Simulation summary

Task: estimate the r2SCAN+U result for Fe3BO6 in Pnma.
Answer: bulk modulus divided by modulus of rigidity 2.10, longitudinal sound velocity 8.26 km/s, speed of sound (transverse waves) 4.46 km/s, average sound speed v_avg 4.98 km/s, Debye temperature (Θ_D) 697 K and κ_min 2.1 W m-1 K-1

Q: What does r²SCAN give for tetragonal Ca₂MnNi₃Ge₄ in P-4m2 (remark: metallic, and in good metals electrons carry most of the heat)?
A: The bulk modulus divided by modulus of rigidity is 2.09, the longitudinal sound velocity is 5.12 km/s, the speed of sound (transverse waves) is 2.76 km/s, the average sound speed v_avg is 3.09 km/s, the Debye temperature (Θ_D) is 360 K and the κ_min is 0.91 W m-1 K-1.